Simulation summary

## α-ferric oxide
r²SCAN+U results
computed Kane energy at the minimum direct band gap: 0.05 eV
computed optical absorption edge minus bandgap: 0.04 eV
double refraction for 589 nm light: 0.255
refractive index at a wavelength of 589 nm: 2.87
lab value: size of the birefringence = 0.28 (hematite, at 589 nm, uniaxial negative), refractive index = 3.01 (at 589 nm, 298 K)